Computed values

r²SCAN+D3(BJ) run on triclinic C15H10O2 [P-1], under 2 GPa finished: lowest optical phonon frequency at Γ (imaginary shown as negative) = 43.01 cm^-1
DFT-HSE06 run on cubic NaKInGaF6 [F-43m], [001], [110] shear strain component = +1.5% finished: lowest optical phonon frequency at Γ (imaginary shown as negative) = 28.41 cm^-1
DFT-r2SCAN run on triclinic Zn3HgW2O8 (zinc mercury tungsten oxide) [P1] finished: lowest optical phonon frequency at Γ (imaginary shown as negative) = 29.47 cm^-1, mean high-frequency relative permittivity = 6.248, orientationally averaged refractive index in the long-wavelength limit = 2.500
DFT-PBEsol run on tetragonal intermetallic MoCo3Ni4 [I4/mmm] finished: lowest optical phonon frequency at Γ (imaginary shown as negative) = 149.7 cm^-1
DFT-PBEsol run on rhombohedral B2PSb [R3m], uniaxial [11-20] strain of +2% (remark: doubtful: differences from other cells or methods may come from unequal k-meshes, smearings or other settings) finished: lowest optical phonon frequency at Γ (imaginary shown as negative) = 81.77 cm^-1
DFT-PBEsol run on LaPtBN [P4/nmm] finished: lowest optical phonon frequency at Γ (imaginary shown as negative) = 63.33 cm^-1, ρ_ph(300 K) along c = 22.04 μΩ·cm
DFT-HSE06 run on trigonal intermetallic Ni2AuIn2 [P3m1] finished: lowest optical phonon frequency at Γ (imaginary shown as negative) = 93.74 cm^-1
SevenNet-l3i5 (machine-learned potential) run on monoclinic Co2Ti3O8 (cobalt titanium oxide) [C2/m] finished: lowest optical phonon frequency at Γ (imaginary shown as negative) = 21.75 cm^-1
DFT-HSE06 run on cubic intermetallic MgGdCu2 [Fm-3m] finished: lowest optical phonon frequency at Γ (imaginary shown as negative) = 83.34 cm^-1
MACE-MPA-0 (machine-learned potential) run on orthorhombic Cu2CdSiS2Se2 [Fmm2] finished: lowest optical phonon frequency at Γ (imaginary shown as negative) = 47.36 cm^-1
r²SCAN+rVV10 run on CdGe2Br6 [C2/m] finished: lowest optical phonon frequency at Γ (imaginary shown as negative) = -25.51 cm^-1
DFT-r2SCAN run on cubic intermetallic CaCu4Cd [F-43m] finished: lowest optical phonon frequency at Γ (imaginary shown as negative) = 98.35 cm^-1
DFT-PBEsol run on orthorhombic Cr2PdB2 (chromium palladium boride) [Immm] (remark: not the ground state; doubtful) finished: lowest optical phonon frequency at Γ (imaginary shown as negative) = 150.7 cm^-1
MACE-MPA-0 (machine-learned potential) run on orthorhombic MgHg2Te3 (magnesium mercury telluride) [Cmc21] finished: lowest optical phonon frequency at Γ (imaginary shown as negative) = 23.50 cm^-1
PET-OMat-S (machine-learned potential) run on tetragonal intermetallic ScZrCu6 [P4/mmm] finished: lowest optical phonon frequency at Γ (imaginary shown as negative) = 29.31 cm^-1
DFT-PBEsol run on trigonal Ba2H3Br [P-3m1], same cell size and shape as Ba2H3I finished: lowest optical phonon frequency at Γ (imaginary shown as negative) = 59.92 cm^-1, mean high-frequency relative permittivity = 4.360, orientationally averaged refractive index in the long-wavelength limit = 2.088, birefringence n_∥ − n_⊥ relative to the optic axis = -0.132
DFT-PBEsol run on orthorhombic SiO2 [Ibam] finished: lowest optical phonon frequency at Γ (imaginary shown as negative) = -41.18 cm^-1, mean high-frequency relative permittivity = 2.423, orientationally averaged refractive index in the long-wavelength limit = 1.556 [experimental value: SiO2 (amorphous): electronic permittivity = 2.25; SiO2 (quartz, P3121): refractive index = 1.55 (rounded)]
PET-MAD-S 1.6 (machine-learned potential) run on monoclinic K2Li4Ac2BiSb3 [Cm] finished: lowest optical phonon frequency at Γ (imaginary shown as negative) = 50.92 cm^-1
r²SCAN+D3(BJ) run on monoclinic ZrSn2Se6 (zirconium tin selenide) [C2/m], same cell size and shape as ZrSn2S6 finished: lowest optical phonon frequency at Γ (imaginary shown as negative) = 28.84 cm^-1
DFT-r2SCAN run on tetragonal intermetallic RhCu2Ga [P4/mmm], uniaxial [110] strain of +3% finished: lowest optical phonon frequency at Γ (imaginary shown as negative) = 142.4 cm^-1
DFT-PBEsol run on monoclinic As2TlO4F [C2/m] finished: lowest optical phonon frequency at Γ (imaginary shown as negative) = -57.64 cm^-1, mean high-frequency relative permittivity = 6.585, orientationally averaged refractive index in the long-wavelength limit = 2.566
PET-OMat-S (machine-learned potential) run on rhombohedral LiN3 (lithium nitride) [R-3m] finished: lowest optical phonon frequency at Γ (imaginary shown as negative) = 116.6 cm^-1
DFT-r2SCAN run on rhombohedral InGa3AlN5 (indium gallium aluminum nitride) [R3m], +1.6% biaxial strain in (0001), no Poisson relaxation finished: lowest optical phonon frequency at Γ (imaginary shown as negative) = 70.77 cm^-1
r²SCAN+rVV10 run on rhombohedral SnHgSe2 (tin mercury selenide) [R3m] finished: lowest optical phonon frequency at Γ (imaginary shown as negative) = 25.34 cm^-1
PET-OMAD-S (machine-learned potential) run on rhombohedral Ti2Pt2GeSi [R3m] finished: lowest optical phonon frequency at Γ (imaginary shown as negative) = 79.23 cm^-1
DFT-PBEsol run on trigonal Ti2TaW2N5 (titanium tantalum tungsten nitride) [P3m1] finished: lowest optical phonon frequency at Γ (imaginary shown as negative) = 78.63 cm^-1, phonon-limited in-plane resistivity ρ_ab at 300 K = 37.24 μΩ·cm, ρ_ph(300 K) along c = 173.1 μΩ·cm, λ_ep = 0.384, mean free path of electrons at 300 K = 4.461 nm
DFT-r2SCAN run on Cs2MgGeCl6 [Fm-3m] finished: lowest optical phonon frequency at Γ (imaginary shown as negative) = 54.24 cm^-1
DFT-PBEsol run on cubic perovskite BaFeO3, ε_biax = -1.2% in the (111) plane finished: lowest optical phonon frequency at Γ (imaginary shown as negative) = 171.8 cm^-1
DFT-HSE06 run on monoclinic Li2TlRhO4 (lithium thallium rhodium oxide) [P2/m] finished: lowest optical phonon frequency at Γ (imaginary shown as negative) = -171.6 cm^-1
DFT-PBEsol run on tetragonal intermetallic BaSrCa2Pt [P4/mmm] finished: lowest optical phonon frequency at Γ (imaginary shown as negative) = 31.05 cm^-1, phonon-limited in-plane resistivity ρ_ab at 300 K = 30.24 μΩ·cm, ρ_ph(300 K) along c = 40.02 μΩ·cm, λ_ep = 0.200, mean free path of electrons at 300 K = 9.047 nm
DFT-r2SCAN run on rhombohedral SnGe3 (tin germanide) [R-3m], uniaxial [11-20] strain of +1% finished: lowest optical phonon frequency at Γ (imaginary shown as negative) = 40.29 cm^-1
AM05 run on Cs6AgAuO2 [P-6m2] finished: lowest optical phonon frequency at Γ (imaginary shown as negative) = 15.09 cm^-1